{"formula": "Hf4N5Ti", "sg": "C2/m", "xc": "r2SCAN", "conventional cell volume [Å³]": 225.0, "number of formula units Z": 2}
{"formula": "Al4GaP5", "sg": "I-4m2", "xc": "r2SCAN", "conventional cell volume [Å³]": 410.0, "number of atoms in the cell": 20, "volume per atom [Å³]": 20.50}
{"formula": "AsBa4Cl5", "sg": "Immm", "xc": "r2SCAN+D3(BJ)-ATM", "conventional cell volume [Å³]": 721.4, "number of formula units Z": 2}
{"formula": "Li5As4", "sg": "C2/m", "xc": "PBEsol", "conventional cell volume [Å³]": 311.8, "number of atoms in the cell": 18}
{"formula": "GeS2Se2Sn", "sg": "Pm", "xc": "PBE+D3(BJ)", "conventional cell volume [Å³]": 134.4, "number of atoms in the cell": 6}
{"formula": "MgRuRhIrGeSi", "sg": "Pnma", "xc": "r2SCAN", "conventional cell volume [Å³]": 327.8, "number of atoms in the cell": 24, "volume per atom [Å³]": 13.66}
{"formula": "AgCuIn8Ni2", "sg": "P422", "xc": "r2SCAN+rVV10", "conventional cell volume (Z = 1) [Å³]": 231.3, "volume per atom [Å³]": 19.27}
{"formula": "CuCdHgAlS4", "sg": "I-4", "xc": "r2SCAN", "conventional cell volume [Å³]": 347.5, "number of formula units Z": 2}
{"formula": "Ga4InP5", "sg": "I-4m2", "xc": "GFN1-xTB (tight binding)", "conventional cell volume [Å³]": 459.7, "number of atoms in the cell": 20}
{"formula": "Sr2NiAsO6", "sg": "Fm-3m", "xc": "r2SCAN+U", "conventional cell volume [Å³]": 462.8, "number of formula units Z": 4}
{"formula": "In2O9Y4", "sg": "Cm", "xc": "r2SCAN", "conventional cell volume [Å³]": 398.9, "number of formula units Z": 2, "volume per atom [Å³]": 13.30}
{"formula": "Pd4SbTe7", "sg": "R3", "xc": "vdW-DF-cx", "conventional cell volume (hexagonal axes) [Å³]": 857.5, "number of formula units Z": 3}
{"formula": "Be2CdZnSe4", "sg": "P3m1", "xc": "r2SCAN", "conventional cell volume (8 atoms) [Å³]": 170.4}
{"formula": "AgCd3Ta6", "sg": "Amm2", "xc": "r2SCAN", "conventional cell volume [Å³]": 373.4, "number of formula units Z": 2, "volume per atom [Å³]": 18.67}
{"formula": "Ba4SiGeS4Se4", "sg": "Pm", "xc": "PET-OMat-S (machine-learned potential)", "conventional cell volume [Å³]": 423.3, "number of formula units Z": 1}
{"formula": "Sc2SiTe", "sg": "R-3m", "xc": "r2SCAN", "conventional cell volume (hexagonal axes) [Å³]": 277.9, "number of formula units Z": 3}